DFT results

Nb₂Mn₃Ga (C2) was studied in r2SCAN, where its partial DOS of Nb 4d states at EF per eV and Nb atom equals 0.92, its partial DOS of Mn 3d states at EF per eV and Mn atom equals 0.62, its partial DOS of Ga 4s states at EF per eV and Ga atom equals 0.037 and its partial DOS of Ga 4p states at EF per eV and Ga atom equals 0.23.
Within r2SCAN, CaCu₂Al₃ (P6/mmm) is found to have a partial DOS of Ca 3d states at EF per eV and Ca atom of 0.29, a partial DOS of Cu 3d states at EF per eV and Cu atom of 0.069 and a partial DOS of Al 3p states at EF per eV and Al atom of 0.27.
Hf₃Ti₂Rh₃ (Immm) was studied in r2SCAN, where its partial DOS of Hf 5d states at EF per eV and Hf atom equals 0.45, its partial DOS of Ti 3d states at EF per eV and Ti atom equals 0.69 and its partial DOS of Rh 4d states at EF per eV and Rh atom equals 0.31.
Within r2SCAN, Rh₃AuB (R3̄m) is found to have a partial DOS of Rh 4d states at EF per eV and Rh atom of 1.08, a partial DOS of Au 5d states at EF per eV and Au atom of 0.35 and a partial DOS of B 2p states at EF per eV and B atom of 0.12.
Within r2SCAN, Pd₇In₂Ga₂ (P1̄) is found to have a partial DOS of Pd 4d states at EF per eV and Pd atom of 0.24, a partial DOS of In 5s states at EF per eV and In atom of 0.067, a partial DOS of In 5p states at EF per eV and In atom of 0.38, a partial DOS of Ga 4s states at EF per eV and Ga atom of 0.074 and a partial DOS of Ga 4p states at EF per eV and Ga atom of 0.36.
Within r2SCAN, ThCr2Si2-type LaCo₂Si₂ is found to have a partial DOS of La 5d states at EF per eV and La atom of 0.73, a partial DOS of La 4f states at EF per eV and La atom of 0.074, a partial DOS of Co 3d states at EF per eV and Co atom of 0.63 and a partial DOS of Si 3p states at EF per eV and Si atom of 0.28.
Within r2SCAN, TaPd5P (P4/mmm) is found to have a partial DOS of Ta 5d states at EF per eV and Ta atom of 1.51, a partial DOS of Pd 4d states at EF per eV and Pd atom of 0.28 and a partial DOS of P 3p states at EF per eV and P atom of 0.46.
Ti₃Mo₂Au (P4/mmm) was studied in r2SCAN, where its partial DOS of Ti 3d states at EF per eV and Ti atom equals 0.80, its partial DOS of Mo 4d states at EF per eV and Mo atom equals 1.02 and its partial DOS of Au 5d states at EF per eV and Au atom equals 0.11.
Within r2SCAN, SrMg₄Pt₂ (P4₂/mnm) is found to have a partial DOS of Sr 4d states at EF per eV and Sr atom of 0.47 and a partial DOS of Pt 5d states at EF per eV and Pt atom of 0.14.
Ti₃Fe₈Sn (R3m) was studied in r2SCAN, where its partial DOS of Ti 3d states at EF per eV and Ti atom equals 0.54, its partial DOS of Fe 3d states at EF per eV and Fe atom equals 0.43, its partial DOS of Sn 5s states at EF per eV and Sn atom equals 0.027 and its partial DOS of Sn 5p states at EF per eV and Sn atom equals 0.36.
TiTaRhIr (I-4m2) was studied in r2SCAN, where its partial DOS of Ti 3d states at EF per eV and Ti atom equals 1.20, its partial DOS of Ta 5d states at EF per eV and Ta atom equals 0.85, its partial DOS of Rh 4d states at EF per eV and Rh atom equals 0.51 and its partial DOS of Ir 5d states at EF per eV and Ir atom equals 0.29.
Within r2SCAN, Fe2Sc3B2N3 (I4/mmm) is found to have a partial DOS of Fe 3d states at EF per eV and Fe atom of 0.54, a partial DOS of Sc 3d states at EF per eV and Sc atom of 0.22, a partial DOS of B 2p states at EF per eV and B atom of 0.20 and a partial DOS of N 2p states at EF per eV and N atom of 0.057.
Within r2SCAN, Sr3Pt4Al4 (I-43m) is found to have a partial DOS of Sr 4d states at EF per eV and Sr atom of 0.28, a partial DOS of Pt 5d states at EF per eV and Pt atom of 0.21 and a partial DOS of Al 3p states at EF per eV and Al atom of 0.60.
YPd5Sn (P4/mmm) was studied in r2SCAN, where its partial DOS of Y 4d states at EF per eV and Y atom equals 0.20, its partial DOS of Pd 4d states at EF per eV and Pd atom equals 0.056, its partial DOS of Sn 5s states at EF per eV and Sn atom equals 0.075 and its partial DOS of Sn 5p states at EF per eV and Sn atom equals 0.21.
Tl₂U₃S₈ (C2/m) was studied in r²SCAN+rVV10, where its partial DOS of Tl 6s states at EF per eV and Tl atom equals 0.004, its partial DOS of Tl 6p states at EF per eV and Tl atom equals 0.005, its partial DOS of U 6d states at EF per eV and U atom equals 0.028, its partial DOS of U 5f states at EF per eV and U atom equals 0.29 and its partial DOS of S 3p states at EF per eV and S atom equals 0.014.
Within r²SCAN+U, AgCd₂CoF₈ (Cmmm) is found to have a partial DOS of Ag 4d states at EF per eV and Ag atom of 0.42, a partial DOS of Cd 4d states at EF per eV and Cd atom of 0.003, a partial DOS of Co 3d states at EF per eV and Co atom of 0.51 and a partial DOS of F 2p states at EF per eV and F atom of 0.035.